{"formula": "Ag4Hf3S8", "sg": "P213", "xc": "r2SCAN meta-GGA", "cell volume V [Å³]": 1308, "number of atoms in the cell": 60}
{"formula": "TiGe", "sg": "F-43m", "xc": "DFT (PBE)", "conventional cell volume [Å³]": 199.5, "number of atoms in the cell": 8}
{"formula": "MoKCs2Br6", "sg": "Fm-3m", "xc": "HSE06 hybrid DFT", "unit cell volume (40 atoms) [Å³]": 1518}
{"formula": "LuSbO4", "sg": "I41/a", "xc": "r2SCAN meta-GGA", "unit cell volume [Å³]": 290.2, "number of atoms in the cell": 24, "volume per atom [Å³]": 12.09}